## chalcopyrite-type NaPN$_{2}$, temperature: 300, grain: 20, mass of: Na, mass: 6.9
Boltzmann equation in r²SCAN, with Na's mass set to 6.9 results
mean lattice thermal conductivity in grains of 20 nm at 300 K by the Boltzmann equation in r2SCAN, with one element's mass changed: 9.17 W/(m K)